Compound, Theory, Remark, Result
CuAlSe₂(110) (I4̄2d) on a MgSiAs₂(110) (I4̄2d) substrate, r2SCAN+rVV10, -, work of separation 0.73 J/m2; closest approach of atoms across the junction 2.24 Å; interface dipole Δ 0.26 eV
Au(110) (Fm3̄m) on a SiGe(110) (F4̄3m) substrate, r2SCAN+rVV10, this method failed a lab check: work of separation, work of separation 2.22 J/m2
Pb(001) coating on Ti-terminated Ti₃SiC₂(0001), r2SCAN+rVV10, -, work of separation 2.54 J/m2; work of adhesion (capped at twice the metal surface energy) 0.93 J/m2; Young's contact angle 0 °; interface spacing 2.41 Å
Ta₅N₆(0001) (P6₃/mcm) on a TiW(111) (Fd3̄m) [bcc (111)] substrate, r2SCAN+rVV10, -, work of separation 4.80 J/m2; d_min (film–substrate) 2.06 Å; V_CPD 0.635 eV
ZnCr₂O₄(100) (Fd3̄m) on a Sr₃P₄(110) (Fdd2) substrate, r2SCAN+rVV10, -, work of separation 1.91 J/m2; d_min (film–substrate) 2.33 Å; interface dipole Δ 1.54 eV
R3m MoS2(0001) on R-3c Ga2O3(0001), r2SCAN+rVV10, -, work of separation 0.44 J/m2; d_min (film–substrate) 2.80 Å; interface dipole Δ -0.48 eV
KMgF₃(110) (Pm3̄m) on a ZnCN₂(110) (I4̄2d) substrate, r2SCAN+rVV10, -, work of separation 0.621 J/m2; d_min (film–substrate) 2.03 Å; interface dipole Δ -0.955 eV
Ir(001) coating on AlF₃(011̄2), r2SCAN+rVV10, this method failed a lab check: a work of adhesion's change between two substrates, work of separation 0.44 J/m2; work of adhesion (capped at twice the metal surface energy) 0.44 J/m2; Young's contact angle 151 °
Pm-3m ScPt3(110) on Fm-3m Co2FeAl(110), r2SCAN+rVV10, -, work of separation 4.66 J/m2; d_min (film–substrate) 2.48 Å; V_CPD -0.03 eV
ZnSe(110) (F4̄3m) on a CrN(100) (Fm3̄m) substrate, r2SCAN+rVV10, -, work of separation 0.692 J/m2; d_min (film–substrate) 2.07 Å; interface dipole Δ 1.01 eV
Fd-3m LiZn(111) on P-3m1 La2O3(01-11), r2SCAN+rVV10, this method failed a lab check: work of separation, work of separation 0.98 J/m2
"BP(111)A (F4̄3m) on a SiC(111)B (F4̄3m) substrate, coincidence cell 3", r2SCAN+rVV10, -, work of separation 5.73 J/m2; closest approach of atoms across the junction 1.69 Å; interface dipole Δ -0.06 eV